Sr₅BiAs₂ (space group I4/mcm), neutral strontium-site vacancy (VSr) (3-fold site), 32-atom simulation cell by GGA-PBEsol => density of states within about 0.4 eV of the Fermi energy 0.259 states/eV per atom
SrCaZnS3 (space group C2/c) by GGA-PBEsol => theoretical density 3.694 g cm⁻³, avg. NN distance rNN 2.611 Å, lattice parameter a 6.920 Å, lattice parameter b 11.68 Å, unit-cell parameter c 6.900 Å, interaxial angle β in the conventional cell 111.1 °